{"formula": "LaGe", "sg": "Cmcm", "xc": "DFT-r2SCAN", "volume of the unit cell [Å³]": 429.7, "number of formula units Z": 8}
{"formula": "BaBi2SnS5", "sg": "Cmcm", "xc": "DFT-r2SCAN", "unit cell volume [Å³]": 967.7, "number of formula units Z": 4}
{"formula": "CuPd2", "sg": "I4/mmm, No. 139", "xc": "DFT-r2SCAN", "conventional cell volume [Å³]": 82.92, "number of formula units Z": 2, "volume per atom [Å³]": 13.82}
{"formula": "Cu2Ga3Al3", "sg": "P-4m2", "xc": "DFT-PBEsol", "volume of the unit cell [Å³]": 120.1, "number of formula units Z": 1}
{"formula": "NaAgBr2", "sg": "P4/mmm", "xc": "DFT-PBEsol", "unit cell volume (Z = 1) [Å³]": 95.82}
{"formula": "LiGe3SbTe5", "sg": "R3m, No. 160", "xc": "HSE06+D3", "volume of the conventional unit cell (hexagonal axes) [Å³]": 768.6, "number of formula units Z": 3}
{"formula": "SiGe", "sg": "R-3m, No. 166", "xc": "MACE-MPA-0 (machine-learned potential)", "volume of the conventional unit cell (hexagonal axes) [Å³]": 260.9, "number of formula units Z": 6}
{"formula": "In3Hf2", "sg": "P4/m, No. 83", "xc": "DFT-r2SCAN", "cell volume [Å³]": 216.3, "number of atoms in the cell": 10}
{"formula": "Th3P4-type La3Se4", "xc": "r²SCAN+rVV10", "unit cell volume (Z = 4) [Å³]": 743.1}
{"formula": "KIrPbH6", "sg": "F-43m", "xc": "DFT-r2SCAN", "unit-cell volume (36 atoms) [Å³]": 456.1}
{"formula": "4Ha-tantalum diselenide", "xc": "r²SCAN+rVV10", "unit cell volume [Å³]": 267.5, "number of atoms in the cell": 12}
{"formula": "Pd3Pt5Co2Si5", "sg": "R3m, No. 160", "xc": "PET-OMat-S (machine-learned potential)", "volume of the unit cell (hexagonal axes, 45 atoms) [Å³]": 708.6}
{"formula": "double perovskite tricalcium tungstate", "xc": "DFT-PBEsol", "unit-cell volume (20 atoms) [Å³]": 253.6, "volume per atom [Å³]": 12.68}
{"formula": "DyLiS2", "sg": "P6_3mc, No. 186", "xc": "DFT-r2SCAN", "cell volume V [Å³]": 164.6, "number of formula units Z": 2}
{"formula": "Al3Zr4C6", "sg": "P6_3/mmc, No. 194", "xc": "DFT-r2SCAN", "cell volume V [Å³]": 320.8, "number of atoms in the cell": 26, "volume per atom [Å³]": 12.34}
{"formula": "AlGaLa", "sg": "C2/m, No. 12", "xc": "MACE-MPA-0 (machine-learned potential)", "unit cell volume [Å³]": 282.4, "number of atoms in the cell": 12}
{"formula": "α-cesium lead trichloride", "xc": "DFT-r2SCAN", "cell volume [Å³]": 182.6, "number of atoms in the cell": 5, "volume per atom [Å³]": 36.52}
{"formula": "Ni2Pt2RuSi4", "sg": "P3m1, No. 156", "xc": "DFT-PBE", "cell volume [Å³]": 134.6, "number of formula units Z": 1}
{"formula": "ZnPbSe2", "sg": "I-42d, No. 122", "xc": "DFT-PBEsol", "unit cell volume [Å³]": 409.5, "number of formula units Z": 4}
{"formula": "TiSc5", "sg": "Cmmm, No. 65", "xc": "DFT-r2SCAN", "conventional cell volume (12 atoms) [Å³]": 286.3}
{"formula": "Ni2CuTi5", "sg": "I4/mmm, No. 139", "xc": "MACE-MPA-0 (machine-learned potential)", "unit cell volume (Z = 2) [Å³]": 230.0}
{"formula": "UBa2Cs2S6", "sg": "C2/m, No. 12", "xc": "r²SCAN+rVV10", "volume of the conventional unit cell [Å³]": 789.6, "number of atoms in the cell": 22}
{"formula": "ZnPdCa", "sg": "Pnma, No. 62", "xc": "DFT-r2SCAN", "cell volume (12 atoms) [Å³]": 239.0}
{"formula": "CaRbCsFI3", "sg": "Imm2, No. 44", "xc": "PET-MAD-S 1.6 (machine-learned potential)", "cell volume (14 atoms) [Å³]": 559.6}
{"formula": "GaAgTi4C2", "sg": "P6_3/mmc, No. 194", "xc": "DFT-r2SCAN", "unit cell volume [Å³]": 221.9, "number of formula units Z": 2}
{"formula": "BaSi (barium monosilicide)", "sg": "Cmcm, No. 63", "xc": "DFT-PBE", "conventional cell volume (Z = 4) [Å³]": 252.6}
{"formula": "Fe4V4Ge7", "sg": "I4/mmm", "xc": "DFT-PBE", "volume of the unit cell (Z = 4) [Å³]": 817.2, "volume per atom [Å³]": 13.62}
{"formula": "orthorhombic perovskite cadmium metastannate", "xc": "SevenNet-l3i5 (machine-learned potential)", "unit-cell volume [Å³]": 253.9, "number of formula units Z": 4}
{"formula": "KC2Sb", "sg": "P2_1/m, No. 11", "xc": "DFT-r2SCAN", "conventional cell volume (24 atoms) [Å³]": 612.7}
{"formula": "Ni2Fe2Mn", "sg": "I4mm, No. 107", "xc": "SevenNet-l3i5 (machine-learned potential)", "unit cell volume (Z = 2) [Å³]": 106.9}
{"formula": "Ag2P2Te5S", "sg": "C2", "xc": "PBE+D3", "conventional cell volume [Å³]": 565.6, "number of formula units Z": 2}
{"formula": "Mg2Cu3Ni", "sg": "P-3m1, No. 164", "xc": "DFT-PBEsol", "unit cell volume (Z = 1) [Å³]": 81.11, "volume per atom [Å³]": 13.52}